First-principles data

- V3CB2 (No. 38): GGA-PBEsol cell volume 229.0 Å³, number of atoms in the cell 24
- InMgSiN3 (No. 9): PET-OMat-S+D3(BJ) (machine-learned potential) volume of the conventional unit cell 289.8 Å³, number of formula units Z 4
- kesterite-type Cu2ZnSnS4: GGA-PBEsol unit-cell volume 310.5 Å³, number of atoms in the cell 16
- LaTe3 (Cmcm): PBE0 conventional cell volume 531.5 Å³, number of formula units Z 4
- CsMn4O8 (cesium manganese oxide) (No. 12): r2SCAN+U unit cell volume (26 atoms) 421.5 Å³, volume per atom 16.21 Å³
- LaBi2Sc3O9 (lanthanum bismuth scandium oxide) (No. 8): GGA-PBEsol unit-cell volume 404.6 Å³, number of formula units Z 2
- Li3AgPd2H4 (Amm2): GGA-PBE (remark: doubtful: it relaxed to a cell whose proportions differ from the given one's by over 8%) cell volume (20 atoms) 209.6 Å³
- PtAgF6 (platinum silver fluoride) (No. 148): GGA-PBEsol unit cell volume (hexagonal axes, Z = 3) 330.0 Å³, volume per atom 13.75 Å³
- NaLi3N (sodium lithium nitride) (No. 160): r2SCAN+rVV10 cell volume (hexagonal axes) 242.2 Å³, number of atoms in the cell 15
- SbAl2B2As5 (R3m): r²SCAN conventional cell volume (hexagonal axes) 618.0 Å³, number of atoms in the cell 30
- Ga2AlBP4 (No. 160): r²SCAN unit-cell volume (hexagonal axes) 436.7 Å³, number of formula units Z 3
- K2MnF4 (potassium manganese fluoride) (No. 139): PET-OMat-S (machine-learned potential) unit-cell volume 242.1 Å³, number of atoms in the cell 14, volume per atom 17.30 Å³
- AgGaSe2 (silver gallium selenide) (No. 5): DFT-LDA volume of the unit cell (8 atoms) 188.7 Å³, volume per atom 23.58 Å³
- BiI3 (bismuth iodide) (No. 147): PBE+D3(BJ) volume of the unit cell (24 atoms) 1083 Å³
- ordered EuS0.5Te0.5 (No. 123): MACE-MPA-0 (machine-learned potential) cell volume 122.0 Å³, number of atoms in the cell 4
- ordered Sn0.5Si0.5O2 (No. 88): r²SCAN unit cell volume (24 atoms) 234.3 Å³, volume per atom 9.763 Å³